Computed values

Q: What does r2SCAN+rVV10 give for CrPoCl in Pmmn, No. 59?
A: The total spin moment is 0.00 μB/formula unit.

Task: estimate the DFT (r2SCAN) result for LiGaBr4 in I-4.
Answer: total spin moment 0.00 μB/formula unit

Task: estimate the DFT (LDA) result for NiAu2 in C2/m, No. 12.
Answer: total spin moment 0.22 μB/formula unit

Task: estimate the r2SCAN+rVV10 result for Ca3Cu2O5 in Immm, No. 71.
Answer: total spin moment 0.00 μB/formula unit

Task: estimate the DFT (r2SCAN) result for Ti2CuSn in Cmmm (remark: the magnetic order is undecided).
Answer: total spin moment 0.00 μB/formula unit

Task: estimate the optB88-vdW result for CrTeBr in P-1 (remark: another spin order may be lower).
Answer: total spin moment 3.0 μB/formula unit

Q: What does DFT (r2SCAN) give for Ba3Ta2O8 in R-3m, No. 166?
A: The total spin moment is 0.00 μB/formula unit.

Task: estimate the DFT (r2SCAN) result for Na2CoP2O7 in P42/mnm.
Answer: total spin moment 0.00 μB/formula unit

Q: What does DFT (LDA) give for RhFeBi2O8 in Cmmm (remark: another spin order may be lower)?
A: The total spin moment is 4.04 μB/formula unit.

Q: What does r2SCAN+rVV10 give for Zn3GeTe5 in P1, No. 1?
A: The total spin moment is 0.00 μB/formula unit.

Task: estimate the DFT (r2SCAN) result for BiP5 in P2_1, No. 4.
Answer: total spin moment 0.00 μB/formula unit

Task: estimate the DFT (r2SCAN) result for CrMnFe4As2 in Amm2.
Answer: total spin moment 0.00 μB/formula unit